DFT results

According to DFT-r2SCAN, TiS2O8 (No. 146) has a vib. entropy (50 K) of 16 J/(mol K), a vib. entropy (100 K) of 53 J/(mol K), a vib. entropy (200 K) of 124 J/(mol K), a vib. entropy (298 K) of 186 J/(mol K), a vib. entropy (600 K) of 330 J/(mol K) and a vib. entropy (1000 K) of 455 J/(mol K).
According to DFT-PBEsol, InNi2 (No. 227) has a lowest Γ-point phonon frequency excluding acoustic modes (imaginary reported as negative) of 76.47 cm-1, a direction-averaged CLTE at 300 K of 15.10 10⁻⁶/K, a Grüneisen γ(300 K) of 2.362, an isobaric heat capacity C_p at T = 300 K of 75.66 J/(mol K) and an entropy at 298.15 K of 110.55 J/(mol K).
According to DFT-r2SCAN, ScSnF7 (P21/c) has a Cv (T = 50 K) of 31.5 J/(mol K), a Cv (T = 100 K) of 87.3 J/(mol K), a Cv (T = 200 K) of 154.8 J/(mol K), a Cv (T = 298 K) of 184.5 J/(mol K), a Cv (T = 600 K) of 212.4 J/(mol K) and a Cv (T = 1000 K) of 220.5 J/(mol K).
According to DFT-r2SCAN, BiPbO2Cl (No. 63) has a Cv (T = 50 K) of 43.5 J/(mol K), a Cv (T = 100 K) of 72.0 J/(mol K), a Cv (T = 200 K) of 99.5 J/(mol K), a Cv (T = 298 K) of 111.0 J/(mol K), a Cv (T = 600 K) of 121.0 J/(mol K) and a Cv (T = 1000 K) of 123.5 J/(mol K).
At the DFT-r2SCAN level, GaIrNi2 (No. 123) shows a convex hull distance ΔE_hull of 23 meV per atom, a cohesive energy per atom of 5.06 eV per atom, a N(E_F) of 0.69 per eV per atom, a bare electronic specific heat coefficient γ of 6.52 mJ/(mol K²), a mass density of 12.86 g/cm³ and an energy of formation including the spin-orbit interaction of -0.237 eV per atom.
According to r²SCAN+U+rVV10, MoNa2Br6 (No. 148) has a Cv (T = 50 K) of 101.7 J/(mol K), a Cv (T = 100 K) of 170.1 J/(mol K), a Cv (T = 200 K) of 207.9 J/(mol K), a Cv (T = 298 K) of 216.9 J/(mol K), a Cv (T = 600 K) of 222.3 J/(mol K) and a Cv (T = 1000 K) of 224.1 J/(mol K).
At the r²SCAN+rVV10 level, Si2Te3 (P-31m) shows a Cv (T = 50 K) of 50.5 J/(mol K), a Cv (T = 100 K) of 83.5 J/(mol K), a Cv (T = 200 K) of 108.0 J/(mol K), a Cv (T = 298 K) of 116.0 J/(mol K), a Cv (T = 600 K) of 122.5 J/(mol K) and a Cv (T = 1000 K) of 124.0 J/(mol K).
According to DFT-r2SCAN, glassy Pd2CuNiP (remark: a learned potential made the glass) has a N(E_F) of 0.42 per eV per atom and a bare linear-in-T coefficient of the electronic specific heat of 1.2 ×10⁻⁴ k_B/K per atom.